{"formula": "monoclinic FeMnSi2Te2", "sg": "C2/m, No. 12", "xc": "r2SCAN", "maximum magnetic moment on an individual atom [Bohr magnetons]": 4.24, "magnetisation μ0M [T]": 0.50, "unsigned degree of spin polarisation at EF [%]": 50, "energy gain of the FM state over the most stable alternative spin configuration [meV per magnetic atom]": 4}